Calculated properties

compound  space group  method  separation of the spin-resolved valence band edges Ev↑ and Ev↓ [eV]  QP weight at the VBM  renormalisation factor Z at the conduction-band minimum
IrCaF6  #148  GW (G₀W₀@r²SCAN)  0.31  0.77  0.76